Task: estimate the HSE06 result for a Lu substitutional on Hf in NaBiHf2O6 (C2/m) (substituted fraction x = 1/6).
Answer: theoretical largest gap near EF 2.891 eV, theoretical ε(lowest unoccupied) − ε(highest occupied) 1.153 eV, net μ_spin per cell 1 Bohr magnetons and maximum site-projected spin moment 0.302 Bohr magnetons

Q: What does HSE06 give for a neutral In-on-Sc antisite (site 1 of 3) in YSc6InN8 (C2/m) (32-atom cell)?
A: The theoretical largest gap near EF is 1.826 eV and the theoretical ε(lowest unoccupied) − ε(highest occupied) is 1.826 eV.